First-principles data

With DFT-r2SCAN, we obtain for BaCaZn$_{17}$ (#160) a resistivity times mean free path along worst axis of 18.3 ×10⁻¹⁶ Ω m².
With DFT-r2SCAN, we obtain for La$_9$Co$_2$In$_3$ (#164) a resistivity times mean free path along worst axis of 31.1 ×10⁻¹⁶ Ω m².
With DFT-r2SCAN, we obtain for Mg2Ni5Si4 (Fmmm) a resistivity times mean free path along worst axis of 31.2 ×10⁻¹⁶ Ω m².
With DFT-r2SCAN, we obtain for LaPdPtZn$_2$ (#44) a resistivity times mean free path along worst axis of 18.8 ×10⁻¹⁶ Ω m².